{"compound": "tetragonal Al2ScPd3", "space_group": "P4/mmm", "method": "BEEF-vdW", "lowest optical phonon at the zone centre (negative if imaginary) [cm⁻¹]": 80.70}
{"compound": "wolframite-type InTaO4", "system": "+0.5% isotropic strain within the (001) plane", "method": "HSE06", "lowest optical phonon at the zone centre (negative if imaginary) [cm⁻¹]": 108.4}
{"compound": "trigonal ScAlWO6", "space_group": "P-31c", "method": "PBEsol", "lowest optical phonon at the zone centre (negative if imaginary) [cm⁻¹]": 108.3, "mean electronic relative permittivity": 5.199, "long-wavelength refractive index (mean over directions)": 2.280, "birefringence (extraordinary less ordinary index)": -0.094}
{"compound": "monoclinic Cu2PbO2", "space_group": "C2/c", "method": "PET-MAD-S 1.6 (machine-learned potential)", "lowest optical phonon at the zone centre (negative if imaginary) [cm⁻¹]": 32.21, "mean lattice thermal conductivity at 300 K [W/(m K)]": 2.923, "mean lattice thermal conductivity at 300 K with a single isotope of each element [W/(m K)]": 2.939}
{"compound": "orthorhombic AsF3", "space_group": "Pna21", "system": "under 1.5 GPa", "method": "HSE06+D3(BJ)", "lowest optical phonon at the zone centre (negative if imaginary) [cm⁻¹]": 21.91}
{"compound": "Sc5Nb2O12", "space_group": "C2/m", "method": "MACE-MPA-0 (machine-learned potential)", "lowest optical phonon at the zone centre (negative if imaginary) [cm⁻¹]": 101.2}
{"compound": "tetragonal CaCuO2", "space_group": "P4/mmm", "system": "+2% strain applied along the [100] axis", "method": "r²SCAN", "lowest optical phonon at the zone centre (negative if imaginary) [cm⁻¹]": 132.0}
{"compound": "trigonal Cs3F2Cl", "space_group": "P-3m1", "method": "WC", "lowest optical phonon at the zone centre (negative if imaginary) [cm⁻¹]": 41.47}
{"compound": "tetragonal MgFeNi2C", "space_group": "P4/mmm", "system": "-1.5% strain along the [100] axis, no transverse cell relaxation", "method": "r²SCAN", "remark": "doubtful", "lowest optical phonon at the zone centre (negative if imaginary) [cm⁻¹]": 126.5}
{"compound": "orthorhombic Cu2CdSnS2Te2", "space_group": "Fmm2", "method": "LDA", "lowest optical phonon at the zone centre (negative if imaginary) [cm⁻¹]": 44.69}
{"compound": "Ba3O2Te", "space_group": "P-3m1", "method": "MACE-MPA-0 (machine-learned potential)", "lowest optical phonon at the zone centre (negative if imaginary) [cm⁻¹]": 22.07}
{"compound": "trigonal In5GaP5As", "space_group": "P3m1", "system": "-1% isotropic strain within the (11-20) plane", "method": "PET-OMat-S (machine-learned potential)", "lowest optical phonon at the zone centre (negative if imaginary) [cm⁻¹]": 31.59}
{"compound": "triclinic NTe2O", "space_group": "P-1", "method": "r2SCAN+D3(BJ)", "lowest optical phonon at the zone centre (negative if imaginary) [cm⁻¹]": 26.94}
{"compound": "Y2NiCu", "space_group": "Amm2", "method": "MACE-MPA-0 (machine-learned potential)", "lowest optical phonon at the zone centre (negative if imaginary) [cm⁻¹]": 116.2}
{"compound": "monoclinic IrN2", "space_group": "P21/c", "system": "-1.5% strain applied along the [100] axis", "method": "PBEsol", "lowest optical phonon at the zone centre (negative if imaginary) [cm⁻¹]": 178.3}
{"compound": "trigonal BaRuAsO6", "space_group": "P312", "method": "PBEsol", "remark": "not the ground state", "lowest optical phonon at the zone centre (negative if imaginary) [cm⁻¹]": 92.28}
{"compound": "trigonal HfSeTe", "space_group": "P3m1", "system": "under 3 GPa", "method": "optB88-vdW", "lowest optical phonon at the zone centre (negative if imaginary) [cm⁻¹]": 95.63}
{"compound": "hexagonal CdMoN2", "space_group": "P63/mmc", "method": "r²SCAN", "lowest optical phonon at the zone centre (negative if imaginary) [cm⁻¹]": 55.17}
{"compound": "Zr2S2SeTe", "space_group": "P3m1", "method": "rVV10", "lowest optical phonon at the zone centre (negative if imaginary) [cm⁻¹]": 25.24}
{"compound": "rhombohedral MgNi4P2", "space_group": "R-3m", "method": "PET-OMat-S (machine-learned potential)", "lowest optical phonon at the zone centre (negative if imaginary) [cm⁻¹]": 92.31}
{"compound": "monoclinic ZrSeTe", "space_group": "C2/m", "method": "r2SCAN+rVV10", "lowest optical phonon at the zone centre (negative if imaginary) [cm⁻¹]": 64.87}
{"compound": "orthorhombic MoIr5", "space_group": "Cmmm", "system": "under 8 GPa", "method": "r²SCAN", "lowest optical phonon at the zone centre (negative if imaginary) [cm⁻¹]": 107.8}
{"compound": "Ga3NP2", "space_group": "Pmm2", "method": "PBEsol", "lowest optical phonon at the zone centre (negative if imaginary) [cm⁻¹]": 77.13}
{"compound": "CoNiSn4", "space_group": "R-3m", "method": "PBEsol", "lowest optical phonon at the zone centre (negative if imaginary) [cm⁻¹]": 78.58}
{"compound": "cubic Ti3Pt", "space_group": "Pm-3n", "system": "under 1.5 GPa", "method": "MEAM (force field)", "lowest optical phonon at the zone centre (negative if imaginary) [cm⁻¹]": 107.5}
{"compound": "cubic TiRu4Pt", "space_group": "F-43m", "system": "at the lattice parameters of TiCo4Pt", "method": "PBEsol", "lowest optical phonon at the zone centre (negative if imaginary) [cm⁻¹]": -147.9}
{"compound": "monoclinic Ti4PAsBi2", "space_group": "P2/m", "method": "PET-OMat-S (machine-learned potential)", "lowest optical phonon at the zone centre (negative if imaginary) [cm⁻¹]": 64.60}
{"compound": "monoclinic Al2S3", "space_group": "C2/m", "system": "-2% isotropic strain within the (001) plane", "method": "rVV10", "lowest optical phonon at the zone centre (negative if imaginary) [cm⁻¹]": 57.49}
{"compound": "InAlAsSb", "space_group": "Pmm2", "system": "-1.2% uniaxial strain along [010]", "method": "r²SCAN", "lowest optical phonon at the zone centre (negative if imaginary) [cm⁻¹]": 36.53}
{"compound": "Al4NAs2Bi", "space_group": "I-4", "method": "r²SCAN", "lowest optical phonon at the zone centre (negative if imaginary) [cm⁻¹]": 93.84}
{"compound": "δ-AuSn", "system": "+1% strain applied along the [0001] axis", "method": "PBEsol", "lowest optical phonon at the zone centre (negative if imaginary) [cm⁻¹]": 54.45}
{"compound": "tetragonal Mg2Ti3Ag", "space_group": "P4/mmm", "method": "PET-OMat-S (machine-learned potential)", "lowest optical phonon at the zone centre (negative if imaginary) [cm⁻¹]": 106.5}